DFT results

DFT (r2SCAN) predicts that Zr3Al (Pm-3n) has a magnetic moment of 0.10 μB/atom.

r2SCAN with HSE06 band edges predicts that hydrogen at an interstitial site in titanite-type AlCaSiO4F (in the growth regime where the defect forms most readily) has a formation energy with Fermi level in mid gap of 1.76 eV.

DFT (r2SCAN) gives KBO2 (R-3c) (evaluated at temperature T = 300 K) an isochoric heat capacity of 1.92 MJ/(m³ K).

DFT (r2SCAN) gives calcite CaCO3 (R-3c) a strongest infrared line of 1412 cm-1, a strongest infrared line's intensity of 2899 km/mol, a total infrared intensity of 3814 km/mol and a highest polar longitudinal frequency of 1560 cm-1.

the study of adsorption in HSE06 (starting from r2SCAN+rVV10's structures) predicts that a (112)-oriented ordered Hg0.5Zn0.5Se surface (P-4m2) has an adsorption energy of CO by HSE06 of -0.18 eV.

DFT (r2SCAN) gives Na2CrHfS4 (P2/m) a largest spin moment within a sphere of 3.39 μB.

r2SCAN+rVV10 gives the V2AlC(0001)/LaRh2(111) interface a work of separation of 3.10 J/m², a shortest distance across of 2.33 Å and a contact potential of 1.72 eV.

r2SCAN + spin-orbit coupling predicts that electrons in Ca2GaAlO5 (Ima2) has a Seebeck coefficient at 600 K (doping 1e+18 per cm³) of -484 μV/K, a Seebeck coefficient at 600 K (doping 1e+19 per cm³) of -289 μV/K and a Seebeck coefficient at 600 K (doping 1e+20 per cm³) of -118 μV/K.

hybrid DFT (HSE06) gives the gold fluoride Au2F5 (C2/c) a computed band gap of 0.79 eV.

DFT (r2SCAN) predicts that Tm3CuO6 (P-1) (remark: 4f levels left out) has a computed band gap of 1.03 eV.

DFT (r2SCAN) gives the strontium aluminum niobium oxide Sr3Al2NbO9 (P-3m1) an elastic constant (C11) of 326 GPa, an elastic constant (C12) of 110 GPa, an elastic constant (C13) of 97.9 GPa, an elastic constant (C33) of 339 GPa, an elastic constant (C44) of 102 GPa and an elastic constant (C14) of 13.3 GPa.

PET-OMAD-S (machine-learned potential) predicts that V2Ag2MgBaO8 (P-3) has a lowest optical phonon at the zone centre (negative if imaginary) of 25.68 cm⁻¹.

DFT-PBEsol predicts that Al4LaY (F-43m) has a lowest optical phonon at the zone centre (negative if imaginary) of 131.8 cm⁻¹.

DFT (r2SCAN) gives the calcium iridium boride Ca2Ir2B (Immm) (remark: metallic, and in good metals electrons carry most of the heat) a bulk over shear modulus of 3.09, a longitudinal sound speed of 3.74 km/s, a transverse sound speed of 1.78 km/s, a mean sound speed of 2.00 km/s, a Debye temperature of 228 K and a minimum lattice thermal conductivity of 0.59 W/(m K).

DFT (r2SCAN) predicts that a (100) slab of cadmium oxide CdO (I4/m) (film 9.0 angstroms in thickness) has a computed band gap of 0.56 eV. In experiments on bulk CdO (Fm-3m), the optical gap is 2.5 eV.

hybrid DFT (HSE06) predicts that Ba2BO3I (P-3m1) has a computed least direct gap of 5.22 eV, a computed band gap with spin-orbit coupling of 5.21 eV and a computed least direct gap with spin-orbit coupling of 5.21 eV.

r2SCAN+U predicts that the lanthanum yttrium iron oxide La3YFe4O12 (Pm) has a highest phonon frequency of 661 cm-1, a highest longitudinal phonon frequency at gamma of 661 cm-1, a mean phonon frequency of 312 cm-1, a Debye temperature of the mean phonon frequency of 599 K, a widest phonon gap of 36 cm-1 and a zero point energy of 58.0 meV/atom.

DFT (r2SCAN) predicts that the Ge 3d core level of tantalum germanide Ta5Ge3 (I4/mcm) (reference: germanium, in space group 227) has a binding energy from the Fermi level of 28.99 eV, a binding energy shift of -0.37 eV, an initial state part of the shift of -0.14 eV and a screening part of the shift of -0.23 eV.

r2SCAN with HSE06 band edges predicts that a vacancy on the phosphorus sublattice in ordered MgSn0.5Si0.5P2 (I-4) (in the growth regime where the defect forms most readily) has a formation energy with Fermi level at valence band top (charge +3) of 0.95 eV, a formation energy with Fermi level at valence band top (charge +2) of 1.03 eV, a formation energy with Fermi level at valence band top (charge +1) of 1.16 eV, a formation energy with Fermi level at valence band top (charge 0) of 2.37 eV, a formation energy with Fermi level at valence band top (charge -1) of 3.98 eV and a formation energy with Fermi level at valence band top (charge -2) of 6.66 eV.

r2SCAN with HSE06 band edges gives Li on Mg's site in BaMgF4 (Cmc21) (in the growth that favours it most) a formation energy with Fermi level at valence band top (charge +1) of 1.61 eV, a formation energy with Fermi level at valence band top (charge 0) of 1.85 eV and a formation energy with Fermi level at valence band top (charge -1) of 3.35 eV.

DFT-PBEsol gives the tantalum niobium molybdenum carbide Ta5Nb2MoC8 (Pm) a formation energy of -0.24 eV/atom.

r2SCAN+rVV10 with HSE06 band edges predicts that a vacancy on the zinc sublattice in ordered Mg0.25Hg0.25Zn0.5Se (I-42m) (remark: further charges may be stable) has a zero phonon line (electron capture at charge -1) of 1.09 eV, a relaxation energy (electron capture at charge -1) of 0.45 eV, a mean phonon energy (electron capture at charge -1) of 19 meV, a lower bound on the Huang Rhys factor (electron capture at charge -1) of 24.2, a classical barrier to nonradiative capture (electron capture at charge -1) of 0.22 eV and an emission peak if radiative (electron capture at charge -1) of 0.63 eV.

DFT-PBEsol predicts that CsKCaBrI3 (Imm2) has an electron effective mass of 0.34 m_e.

r2SCAN with HSE06 band edges predicts that a substitutional indium impurity at the germanium site in ordered Ge0.25Si0.75 (P-4m2) (in the growth regime where the defect forms most readily) has a formation energy with Fermi level in mid gap of 1.26 eV.